ScNbGe (space group I4/mmm), (001) surface, slab thickness = 14.8 Å / PBEsol+DMFT / γ 7.548 mJ/(mol K²)
CoCuAuNi2 (space group P4mm) / PBEsol+DMFT / γ 88.40 mJ/(mol K²)
Ti3S (space group Cmcm), (010) surface, slab thickness = 9.2 Å / PBEsol+DMFT / γ 11.644 mJ/(mol K²)
MgRu2Ge2 (space group I4/mmm) / PBEsol+DMFT / γ 2.475 mJ/(mol K²)
TiMoCo3Pt3 (space group P-4m2) / PBEsol+DMFT / γ 56.688 mJ/(mol K²)
Pt5Pd (space group P4/mmm), (110) surface, slab thickness = 3.9 Å / PBEsol+DMFT / γ 25.758 mJ/(mol K²)
IrRu3 (space group C2/m) / PBEsol+DMFT / γ 10.640 mJ/(mol K²)
diniobium carbide (Nb2C) (space group P-3m1) / PBEsol+DMFT / γ 2.916 mJ/(mol K²) [measured: NbC0.5 (alloy, orthorhombic): Sommerfeld coefficient 0.839 mJ/(mol K²)]
MnFe3Co (space group Imm2) / PBEsol+DMFT / γ 38.195 mJ/(mol K²)
Mn2CoMg (space group F-43m), on the lattice of Mn2CoAl / PBEsol+DMFT / γ 64.28 mJ/(mol K²)
Hf3Ti5C4S2O2 (space group Pm), using the Hf3Zr5C4S2O2 cell parameters / PBEsol+DMFT / γ 14.02 mJ/(mol K²)
Ta2W4Mo (space group R-3m), -1.2% uniaxial strain along [0001] / PBEsol+DMFT / γ 6.804 mJ/(mol K²)
RhPdO2 (space group R-3m), -2.4% uniaxial strain along [0001], other dimensions held / PBEsol+DMFT / γ 1.672 mJ/(mol K²)
Co3PdNi4 (space group Cm) / PBEsol+DMFT / γ 175.12 mJ/(mol K²)
NbAu3 (space group P4/mmm) / PBEsol+DMFT / γ 6.168 mJ/(mol K²)
SrYRu2Ge2 (space group P4mm), using the SrCaRu2Ge2 cell parameters / PBEsol+DMFT / γ 10.920 mJ/(mol K²)